First-principles data

Compound; Symmetry; System; measured; Functional; Remark; Result
Ba2CaF8; Cm; -; -; DFT-r2SCAN; -; "mean phonon frequency (Ba) 102 cm-1; mean phonon frequency (Ca) 204 cm-1; mean phonon frequency (F) 217 cm-1"
CoAu₅Ga₂Bi₂; P3m1; -; -; mBEEF; doubtful: it includes the strain energy of another functional's geometry; formation energy -0.03 eV/atom
PuICl; P3m1; -; -; r²SCAN+rVV10; -; mean interband ε2 from 800 to 2500 nm 6.1
VRu₂Zn; Fm-3m; (110)-oriented surface, 4.2 Å film; -; DFT-r2SCAN; -; density of states within about 0.2 eV of the Fermi level 1.080 states/eV per atom
MoRh₂Ir; Amm2; -; -; DFT-r2SCAN; -; "nearest neighbours (Mo–Ir) 2.69 Å; nearest neighbours (Mo–Rh) 2.69 Å; nearest neighbours (Rh–Ir) 2.69 Å; nearest neighbours (Rh–Rh) 2.69 Å"
indium monoselenide; R-3; -; InSe (phase not stated): density = 5.55 g/cm³; r²SCAN+rVV10; -; "density 4.60 g/cm³; energy above competing phases 90 meV/atom; cohesive energy 3.24 eV/atom"
CdZrZn₂; P4/mmm; -; -; PET-MAD-S 1.6 (machine-learned potential); doubtful: it relaxed to a cell whose proportions differ from the given one's by over 8%; lowest optical phonon at the zone centre (negative if imaginary) 92.88 cm⁻¹
ordered Rb₀.₅K₀.₅Hg₀.₅Zn₀.₅As; P3m1; -; -; r²SCAN+rVV10; -; states at Fermi level with spin-orbit coupling 0.013 per eV per atom
C30H18O6; P-1; -; -; r²SCAN+rVV10; -; "gap slope with pressure -94.4 meV/GPa; calculated gap slope with log volume 1.08 eV; calculated least direct gap slope with log volume 1.12 eV; hydrostatic bulk modulus 11.4 GPa"
AgIn₅Se₈; P-42m; -; -; r²SCAN+rVV10; -; isochoric specific heat at 298 K 0.255 J/(g K)
BaTeF₆; C2/m; -; -; DFT-r2SCAN; -; distance to the next valence band 2.86 eV
FeRh2Ir8; C2/m; -; -; DFT-r2SCAN; -; "elastic constant (C44) 233 GPa; elastic constant (C55) 163 GPa; elastic constant (C66) 233 GPa; elastic constant (C15) -31.4 GPa; elastic constant (C25) -1.2 GPa; elastic constant (C35) 34.9 GPa"